Calculated properties

When MgZnSeTe in No. 160 is calculated with BEEF-vdW, the unit cell volume (hexagonal axes) is 346.3 Å³ and the number of formula units Z is 3.
We ran SCAN+rVV10 on ordered Hf0.5Zr0.5Mg5 in No. 12 and found that its unit-cell volume is 522.1 Å³ and its number of atoms in the cell is 24.
We ran r2SCAN meta-GGA on Ca4SnGeSe6 in C2/m and found that its unit cell volume (24 atoms) is 622.2 Å³.
We ran PBE+U on K2Cr2Al2O7 in No. 164 and found that its volume of the conventional unit cell is 261.3 Å³, its number of formula units Z is 1 and its volume per atom is 20.10 Å³.
When Rh2GeAs in No. 11 is calculated with r2SCAN meta-GGA, the volume of the unit cell is 122.7 Å³ and the number of formula units Z is 2.
We ran HSE06 hybrid DFT on Sr3N2 in No. 164 and found that its conventional cell volume (5 atoms) is 122.3 Å³.
When Nb7V in No. 139 is calculated with OFR2, the unit cell volume is 274.0 Å³ and the number of formula units Z is 2.
We ran r2SCAN meta-GGA on TaNbMo2 in No. 35 and found that its unit cell volume is 133.7 Å³ and its number of formula units Z is 2.